First-principles data

At the DFT-r2SCAN level, Y2CoIr2Pd in C2/m (remark: not the ground state) shows a total magnetic moment per formula unit of 2.16 μB.